Simulation summary

Q: What does r2SCAN give for Pr12MgNi6 [No. 204] (remark: 4f moments left out)?
A: The net moment is 0.00 μB/formula unit.